First-principles data

SrMgFe2 (I4/mmm, #139) was studied in DFT-r2SCAN, where its conventional cell volume equals 379.5 Å³ and its number of formula units Z equals 4.
Li4SeBr2 (Amm2, #38) was studied in r2SCAN+D4, where its conventional cell volume equals 300.3 Å³ and its number of atoms in the cell equals 14.
Hf4Zr3N (Cmc21, #36) was studied in DFT-r2SCAN, where its conventional cell volume equals 3200 Å³ and its number of formula units Z equals 20.
Within r2SCAN+rVV10, Ca2HgAs2 (Cmc21, #36) is found to have a conventional cell volume of 498.0 Å³, a number of atoms in the cell of 20 and a volume per atom of 24.90 Å³.
Within PET-OMAD-S (machine-learned potential), Pb2Zn2Se3Te (Cm, #8) is found to have a conventional cell volume of 449.2 Å³, a number of formula units Z of 2 and a volume per atom of 28.08 Å³.
Within r2SCAN+rVV10, BaPt4Sb6 (C2/c, #15) is found to have a conventional cell volume of 1080 Å³ and a number of atoms in the cell of 44.
Sc3InS (Pnma, #62) was studied in DFT-r2SCAN, where its conventional cell volume equals 425.8 Å³, its number of atoms in the cell equals 20 and its volume per atom equals 21.29 Å³.
K2Tl2Al3F13 (P21/m, #11) was studied in r2SCAN+rVV10, where its conventional cell volume (40 atoms) equals 589.6 Å³.
Cu5FeSc2Ga3AlO13 (P3m1, #156) was studied in r2SCAN+U, where its conventional cell volume equals 282.8 Å³ and its number of atoms in the cell equals 25.
Within DFT-PBEsol, FePtSi (P63/mmc) is found to have a conventional cell volume of 77.77 Å³ and a number of atoms in the cell of 6.
MgTi (Cmme) was studied in DFT-r2SCAN, where its conventional cell volume (Z = 4) equals 155.5 Å³.
Within DFT-r2SCAN, CsAuZrF6 (C2, #5) is found to have a conventional cell volume (18 atoms) of 396.7 Å³ and a volume per atom of 22.04 Å³.